Simulation summary

With DFT-r2SCAN, we obtain for PdAu6In2 in C2/m a G-modulus of 22.0 GPa, a tensile modulus of 62.7 GPa, a Poisson's ratio ν of 0.42, a density of 15.6 g/cm^3, a bulk modulus B of 133 GPa and an AU of 1.7. Calculations on zinc hexafluorostannate in Fm-3m with DFT-r2SCAN yield a G-modulus of 34.8 GPa, a tensile modulus of 92.6 GPa, a Poisson's ratio ν of 0.33, a density of 3.94 g/cm^3, a bulk modulus B of 91.7 GPa and an AU of 2.8. Calculations on TiCrO4 in Pna21 with r2SCAN+U yield a G-modulus of 105 GPa and a tensile modulus of 274 GPa. Calculations on RhNiSc4 in I422 with DFT-r2SCAN yield a G-modulus of 15 GPa and a tensile modulus of 43 GPa. With DFT-r2SCAN, we obtain for Au4MgSc2Ca in R-3m a G-modulus of 31.0 GPa, a tensile modulus of 81.5 GPa, a Poisson's ratio ν of 0.31, a density of 9.84 g/cm^3, a bulk modulus B of 66.1 GPa and an AU of 1.3. With DFT-r2SCAN, we obtain for InPd5 in P-62m a G-modulus of 47.0 GPa, a tensile modulus of 129 GPa, a Poisson's ratio ν of 0.37, a density of 11.5 g/cm^3, a bulk modulus B of 169 GPa and an AU of 0.29. Calculations on GaMgSr2 in Fm-3m with DFT-r2SCAN yield a G-modulus of 17.6 GPa, a tensile modulus of 43.2 GPa, a Poisson's ratio ν of 0.23, a density of 3.47 g/cm^3, a bulk modulus B of 26.3 GPa and an AU of 1.5. Calculations on WFeNdNaO6 in P21 with r2SCAN+U yield a G-modulus of 53.7 GPa, a tensile modulus of 142 GPa, a Poisson's ratio ν of 0.32, a density of 6.89 g/cm^3, a bulk modulus B of 132 GPa and an AU of 0.17.